DFT results

Cu3Ti2Ru2O12 [Pn-3] by r2SCAN+U -> cell volume per atom 10.4 Å³ per atom
Ca₂Ir₃As₄ [P4mm], ε_[001] = +0.75%, uniaxial by PBEsol -> cell volume per atom 18.7 Å³ per atom
(H₃O)₂ZrF₆ [C2/c] by r2SCAN+rVV10 -> cell volume per atom 9.0 Å³ per atom
AgScSe2 [P-3m1] by HSE06 -> cell volume per atom 21.9 Å³ per atom
CuPN2 [I-42d], -1.2% biaxial strain in the (001) plane by r2SCAN -> cell volume per atom 9.4 Å³ per atom
Ti6Ga2C [Fm-3m] by r2SCAN -> cell volume per atom 15.2 Å³ per atom
TmZr₂ [P6/mmm] by r2SCAN -> cell volume per atom 24.9 Å³ per atom
eta-carbide-type Zr₄Pt₂O by r2SCAN -> cell volume per atom 17.6 Å³ per atom
Ca₃RhCu [P2₁/m], (100)-plane biaxial strain: -0.8% by MACE-MPA-0 (machine-learned potential) -> cell volume per atom 25.2 Å³ per atom
ZrTi₂Ni₄Sb₄ [I4̄2m] by r2SCAN -> cell volume per atom 18.9 Å³ per atom
Na₂PtSe₂ [Cmc2₁] by r2SCAN -> cell volume per atom 22.5 Å³ per atom
InVO₃ [P2/c] by r2SCAN+U -> cell volume per atom 11.7 Å³ per atom